With r²SCAN, we obtain for orthorhombic KHoMo2O8 (Pbcn) a hole effective mass along c of 2.2 m_e and a hole effective mass along the a axis of 2.8 m_e.

Calculations on tetragonal CaLaCoO4 (I4mm) with r2SCAN+U yield a basal-plane hole effective mass of 3.8 m_e and a hole effective mass along c of 17 m_e.

Calculations on monoclinic Ag2NiGaF8 (P2/m) with r2SCAN+U yield a [101] hole mass of 6.4 m_e and an effective mass of holes in the b direction of 22 m_e.

With r²SCAN, we obtain for orthorhombic LaBO3 (lanthanum borate) (Cmcm) a hole effective mass along c of 1.4 m_e, an effective mass of holes in the b direction of 3.4 m_e and a hole effective mass along the a axis of 14 m_e.

With r²SCAN, we obtain for monoclinic CsNbO3 (cesium niobate) (P2_1/c) a m_h* (6° from a) of 2.8 m_e and a hole effective mass at 6° from the normal to the ab plane of 14 m_e.

With r²SCAN, we obtain for Bi2Pd(SeO3)4 (P21/c) an effective hole mass along a direction tilted 2° from the c axis of 7.2 m_e and an effective mass of holes in the b direction of 12 m_e.

Calculations on rhombohedral PaHTeSe (R3m) with r2SCAN+rVV10 yield a basal-plane hole effective mass of 1.7 m_e and a hole effective mass along c of 0.76 m_e.

With r2SCAN+rVV10, we obtain for orthorhombic K3NaS2 (Ibam) a hole effective mass along c of 6.5 m_e, a hole effective mass along the a axis of 9.6 m_e and an effective mass of holes in the b direction of 42 m_e.

Calculations on NaYSn2Br8 (P2/m) with r2SCAN+rVV10 yield a hole effective mass at 18° from the normal to the ab plane of 0.52 m_e and a m_h* (18° from a) of 1.8 m_e.

With r²SCAN, we obtain for monoclinic LiGdP4O12 (lithium gadolinium tetraphosphate) (C2/c) a hole effective mass at 2° from the normal to the bc plane of 18 m_e, an effective hole mass along a direction tilted 2° from the c axis of 22 m_e and an effective mass of holes in the b direction of 33 m_e.

With r²SCAN, we obtain for tetragonal RaNH (I4mm) a basal-plane hole effective mass of 0.76 m_e and a hole effective mass along c of 1.7 m_e.

Calculations on monoclinic SrP7 (P2_1/c) with r²SCAN yield an effective mass of holes in the b direction of 1.0 m_e, a m_h* (15° from a) of 1.2 m_e and a hole effective mass at 15° from the normal to the ab plane of 3.9 m_e.

With r2SCAN+rVV10, we obtain for orthorhombic BaSrMnS3 (Pnma) a hole effective mass along c of 2.9 m_e, a hole effective mass along the a axis of 4.3 m_e and an effective mass of holes in the b direction of 17 m_e.

Calculations on KSrBiCl6 (P-31c) with r2SCAN+rVV10 yield a basal-plane hole effective mass of 34 m_e and a hole effective mass along c of 33 m_e.

Calculations on monoclinic C6H2F4 (tetrafluorobenzene) (C2/c) with r2SCAN+rVV10 yield a hole effective mass at 5° from the normal to the bc plane of 1.2 m_e and an effective hole mass along a direction tilted 5° from the c axis of 47 m_e.

With r2SCAN+U, we obtain for CaMg14NiO16 (P4/mmm) a basal-plane hole effective mass of 7.3 m_e and a hole effective mass along c of 23 m_e.